First-principles data

[r2SCAN] FeNi (R3̄m) (remark: doubtful: it includes the strain energy of another functional's geometry): energy per atom referenced to the CsCl-type structure = -33.98 meV atom⁻¹